Simulation summary

1. HoIr [Pm-3m, No. 221]: HSE06, corrected for spin-orbit coupling energy of formation -0.97 eV/atom; vs measured: formation enthalpy -161 kJ/mol, or -0.836 eV/atom (298 K, high temperature calorimetry)
2. Tl₃Er₂YS₆ [C2/m, No. 12]: r2SCAN+rVV10 electron mass (normal to the ab plane) 0.68 m_e, electron mass (along b) 1.1 m_e, electron mass (along a) 1.1 m_e
3. NiPdSi [P4/nmm, No. 129]: LAK reflectance at 589 nm 54.63 %, refractive index at 589 nm 2.844, extinction coefficient at 589 nm 3.209, refractive index at 193 nm 1.702, extinction coefficient at 193 nm 1.958
4. stannite CuZn₂InSe₄, vacancy on the Se sublattice, in the growth limit that most favours this defect: r2SCAN with HSE06 band edges (remark: further charges may be stable) formation energy with Fermi level in mid gap 2.08 eV
5. Zn₅In₂S₈ [I-4m2, No. 119], electron carriers: HSE06 + SOC highest power factor over relaxation time (with a coefficient of at least 100 microvolt per K, 900 K) 9.1 ×10¹⁰ W/(m K² s)
6. Ta₄SiTe₄ [Pbam, No. 55]: r2SCAN+rVV10 permittivity at 633 nm (ε1) 5.8, permittivity at 633 nm (ε2) 14
7. K2PuHfTe4 [P2/m]: r2SCAN+rVV10 sizes of spin moments (with spin-orbit coupling, Pu) 4.96 μB, sizes of spin moments (with spin-orbit coupling, Hf) 0.33 μB, net spin moment (with spin-orbit coupling) 5.81 μB per formula unit
8. rock-salt BaS [Fm-3m], P on S's site: r2SCAN+rVV10 with HSE06 band edges (remark: further charges may be stable) zero phonon line (hole capture at charge -1) 1.69 eV, relaxation energy (hole capture at charge -1) 0.47 eV, mean phonon energy (hole capture at charge -1) 21 meV, lower bound on the Huang Rhys factor (hole capture at charge -1) 22.3, classical barrier to nonradiative capture (hole capture at charge -1) 0.79 eV, emission peak if radiative (hole capture at charge -1) 1.22 eV
9. ScAlCO [P63mc]: DFT (r2SCAN) net moment 0.00 μB/atom
10. BaSrIn₂ [Pmm2, No. 25]: DFT (r2SCAN) states at the Fermi level per eV per atom of its element (Ba 5d) 0.44, states at the Fermi level per eV per atom of its element (Sr 4d) 0.34, states at the Fermi level per eV per atom of its element (In 5s) 0.037, states at the Fermi level per eV per atom of its element (In 5p) 0.44
11. AlSiSe3 [P-31m], (0001) surface, ending in 3 Se over Si, from the bulk band edges: hybrid DFT (HSE06) surface ionization energy 6.31 eV
12. BiCoO3 [Pnma]: r2SCAN+U density 8.90 g/cm³, energy above competing phases 102 meV/atom
13. TiPd3Sn [Cmcm]: hybrid DFT (HSE06) calculated band gap 0.00 eV
14. fcc Ag (100)/orthorhombic LaYO₃ (100): r2SCAN+rVV10 shortest distance across 2.34 Å, interface dipole 1.16 eV
15. K₂Cu₃Ge₅O₁₄ [P-1, No. 2]: r2SCAN+U field gradient Vzz (K) 1.87 ×10²¹ V/m², field gradient's asymmetry (K) 0.95, quadrupole coupling size (K) 2.72 MHz, highest NQR line (K) 1.55 MHz
16. Cu₂AlSeS₂ [Cc, No. 9]: DFT (r2SCAN) energy of formation -0.69 eV/atom
17. LaCuSbO [P4/nmm, No. 129]: DFT (r2SCAN) field gradient Vzz (O) 0.66 ×10²¹ V/m², field gradient's asymmetry (O) 0.00, quadrupole coupling size (O) 0.408 MHz, highest NQR line (O) 0.122 MHz
18. Mg₂Zr₅O₁₂ [P1, No. 1]: hybrid DFT (HSE06) calculated band gap 5.62 eV
19. Cs₂NaSbBr₆ (100) [Fm-3m, No. 225]: r2SCAN+rVV10 surface energy 0.23 J/m2
20. TiSi₂ (111) (Fddd)/orthorhombic NbB (111): r2SCAN+rVV10 work of separation 4.13 J/m², shortest distance across 2.04 Å, contact potential 0.31 eV
21. BaPr₂PtO₅ [P4/mbm, No. 127]: DFT (r2SCAN) electron mass (in the ab plane) 0.67 m_e, electron mass (along c) 0.87 m_e
22. TiTaC [I4₁md, No. 109]: DFT (r2SCAN) energy of formation -0.70 eV/atom
23. amorphous ZTO (Sn:Zn = 77:23): r2SCAN+rVV10 (remark: a learned potential made the glass) electronic dielectric constant 4.32, static dielectric constant 15.5
24. Ra2B2O5 [P-1]: r2SCAN shifted to the HSE06 gap onset of direct absorption at 1 per μm 5.88 eV, calculated onset above band gap 0.79 eV, onset of direct absorption at 10 per μm 6.69 eV, direct absorption at 589 nm 0.00 per μm, efficiency of an ideal solar cell 0.5 μm thick by direct absorption 0.0 %
25. Sr₂AuSi [P2₁/m, No. 11]: DFT (r2SCAN) elastic constant (C11) 65.9 GPa, elastic constant (C12) 22.3 GPa, elastic constant (C13) 29.1 GPa, elastic constant (C22) 99.9 GPa, elastic constant (C23) 24.8 GPa, elastic constant (C33) 64.3 GPa
26. Sc₂Te₃ [Immm, No. 71]: PET-OMAD-S (machine-learned potential) bulk modulus 34 GPa
27. ZrMo₂N₃ [P-6m2, No. 187], constrained to the ZrNb₂N₃ lattice: hybrid DFT (HSE06) density of states within about 0.4 eV of the Fermi level 0.382 states/eV per atom
28. hexagonal GaS (0001)/rhombohedral GeSb₂Te₄ (0001): r2SCAN+rVV10 work of separation 0.215 J/m², shortest distance across 3.68 Å, interface dipole 0.00303 eV
29. Rb₂PbGeO₄ [Pmmn, No. 59]: DFT (r2SCAN) mean electron mass 1.10 m_e
30. Mg₂FeH₆ [Fm-3m, No. 225]: DFT (r2SCAN) nearest neighbours (Fe–H) 1.55 Å, nearest neighbours (Mg–H) 2.25 Å
31. Cs₂TcBr₂Cl₄ [C2/m, No. 12]: r2SCAN + SOC magnetic anisotropy constant 0.083 MJ/m³, magnetic anisotropy energy 0.14 meV per magnetic atom
32. Ba₅Sr₄Ca₃ [P-1, No. 2]: DFT (r2SCAN) (remark: metallic, and in good metals electrons carry most of the heat) bulk over shear modulus 1.76, longitudinal sound speed 2.63 km/s, transverse sound speed 1.50 km/s, mean sound speed 1.66 km/s, Debye temperature 128 K, minimum lattice thermal conductivity 0.21 W/(m K)